Simulation summary

- Sc5Ir4Pd [P4/mmm]: r²SCAN DOS within ~0.2 eV of E$_F$ 0.290 states/eV per atom
- SnAg$_2$SrS$_4$ [I222], mobile electrons: HSE06 with spin–orbit coupling Seebeck coefficient at 300 K and a carrier concentration of 1e+18 cm⁻³ -340 uV/K, Seebeck coefficient at 300 K and a carrier concentration of 1e+19 cm⁻³ -158 uV/K, Seebeck coefficient at 300 K and a carrier concentration of 1e+20 cm⁻³ -44 uV/K